Simulation summary

Within EAM (force field), rhombohedral TiTaCo₃Cu (space group #160) is found to have a volume of the unit cell (hexagonal axes, 18 atoms) of 235.3 Å³.

Within r²SCAN+U, CeTaV2O6 (space group R3) is found to have a volume of the unit cell (hexagonal axes) of 372.3 Å³ and a number of formula units Z of 3.

Within DFT (r2SCAN), tetragonal LaAgTa₂O₇ (space group #119) is found to have a volume of the unit cell of 324.5 Å³ and a number of atoms in the cell of 22.

tetragonal Tl₄CdI₆ (space group #128) was studied in hybrid DFT (HSE06), where its volume of the unit cell (Z = 2) equals 885.9 Å³.

monoclinic Pb₃SnSe₃S (space group #8) was studied in DFT (r2SCAN), where its volume of the unit cell equals 454.3 Å³, its number of formula units Z equals 2 and its volume per atom equals 28.39 Å³.

Within r²SCAN+rVV10, monoclinic ZrZnBi₂ (space group #12) is found to have a volume of the unit cell of 3827 Å³ and a number of atoms in the cell of 160.

orthorhombic Sc₂CuSi₃ (space group #69) was studied in DFT (r2SCAN), where its volume of the unit cell equals 788.6 Å³ and its number of atoms in the cell equals 48.

Within DFT (r2SCAN), hexagonal CrB₂ (chromium diboride) (space group #194) is found to have a volume of the unit cell of 48.24 Å³ and a number of formula units Z of 2.

Within PET-MAD-S 1.6 (machine-learned potential), orthorhombic tin(II) fluoride is found to have a volume of the unit cell (Z = 4) of 216.3 Å³ and a volume per atom of 18.02 Å³.

Within DFT (PBEsol), rhombohedral Li₂Sr₆SbAsO₁₂ (space group #148) is found to have a volume of the unit cell (hexagonal axes) of 882.7 Å³ and a number of atoms in the cell of 66.

Within HISS, tetragonal Rh₂LiSi₂ (space group #127) is found to have a volume of the unit cell of 130.5 Å³ and a number of atoms in the cell of 10.

Within r²SCAN+rVV10, monoclinic Ba₂CuO₂I (space group #11) is found to have a volume of the unit cell (24 atoms) of 669.1 Å³ and a volume per atom of 27.88 Å³.

Within r²SCAN+rVV10, orthorhombic AlSCl (space group #45) is found to have a volume of the unit cell (24 atoms) of 591.6 Å³.

Fe6GaGe (space group P-6m2) was studied in PET-OMat-S (machine-learned potential), where its volume of the unit cell equals 96.52 Å³ and its number of atoms in the cell equals 8.

rhombohedral Ga₃Al₅As₃Sb₅ (space group #160) was studied in DFT (r2SCAN), where its volume of the unit cell (hexagonal axes) equals 1286 Å³ and its number of formula units Z equals 3.

Within CHGNet 0.3.0 (machine-learned potential), Ti₂ZnN MAX phase is found to have a volume of the unit cell of 105.6 Å³ and a number of formula units Z of 2.

tetragonal NbCoC₂ (space group #123) was studied in hybrid DFT (HSE06), where its volume of the unit cell equals 39.38 Å³, its number of atoms in the cell equals 4 and its volume per atom equals 9.844 Å³.

Within DFT (PBEsol), Mg3Y3Hg3TlIn2 (space group Imm2) is found to have a volume of the unit cell (24 atoms) of 552.9 Å³ and a volume per atom of 23.04 Å³.

Within DFT (PBEsol), tetragonal La₂TiInO₆ (space group #123) is found to have a volume of the unit cell of 130.1 Å³, a number of atoms in the cell of 10 and a volume per atom of 13.01 Å³.

TaWTiC3 (space group R3) was studied in hybrid DFT (HSE06), where its volume of the unit cell (hexagonal axes) equals 193.8 Å³ and its number of atoms in the cell equals 18.

cubic PbCaZrHfO₆ (space group #216) was studied in SevenNet-0 (machine-learned potential), where its volume of the unit cell equals 575.3 Å³, its number of atoms in the cell equals 40 and its volume per atom equals 14.38 Å³.

Within DFT (PBEsol), cubic K2SnCl6 (space group Fm-3m) is found to have a volume of the unit cell of 976.1 Å³ and a number of atoms in the cell of 36.

MgZn2CrN4 (space group Pmn21) was studied in DFT (r2SCAN), where its volume of the unit cell (Z = 2) equals 184.2 Å³ and its volume per atom equals 11.51 Å³.

LuNi (space group Pnma) was studied in PBE+D3, where its volume of the unit cell (8 atoms) equals 145.3 Å³.

Within PET-OMat-S (machine-learned potential), trigonal Cs₂NaBr₃ (space group #164) is found to have a volume of the unit cell (6 atoms) of 251.4 Å³ and a volume per atom of 41.90 Å³.

Y2Co2Cu (space group C2/c) was studied in DFT (r2SCAN), where its volume of the unit cell (20 atoms) equals 360.2 Å³.

TiGe2 (space group P6222) was studied in hybrid DFT (HSE06), where its volume of the unit cell (9 atoms) equals 140.5 Å³.

Within DFT (r2SCAN), orthorhombic PrEuCuS₃ (space group #62) is found to have a volume of the unit cell (24 atoms) of 516.5 Å³ and a volume per atom of 21.52 Å³.

Within DFT (PBEsol), monoclinic Ba₂CaMgCd₂N₂As₂ (space group #8) is found to have a volume of the unit cell of 428.2 Å³ and a number of atoms in the cell of 20.

Within MS-B86bl, tetragonal Mg₅Pd (space group #123) is found to have a volume of the unit cell of 124.8 Å³, a number of atoms in the cell of 6 and a volume per atom of 20.79 Å³.

Within GAM, tetragonal GaVO₄ (gallium vanadate) (space group #82) is found to have a volume of the unit cell of 242.6 Å³ and a number of formula units Z of 2.

tetragonal Sc₂InN₃ (space group #139) was studied in DFT (LDA), where its volume of the unit cell (Z = 2) equals 135.6 Å³.